formula & symmetry & method & calculated bandgap energy [eV] \\
\hline
Cu3Zr4 & I4/mmm, tetragonal & r²SCAN & 0.00 \\